Simulation summary

Q: What does MS2 give for tetragonal magnesium sulfate (I-4)?
A: The cell volume V (Z = 2) is 204.6 Å³.

Q: What does PBE+D3(BJ) give for monoclinic In3Ga3S2Se4 (Cm)?
A: The cell volume V (Z = 2) is 617.9 Å³.